compound & symmetry & system & functional & formation energy with Fermi level in mid gap [eV] \\
\hline
Hf3ZrO8 & P1 & Hf vacancy, site 1a at 0 0.5 0.44, in the growth that favours it most & r2SCAN with HSE06 band edges & 1.93 \\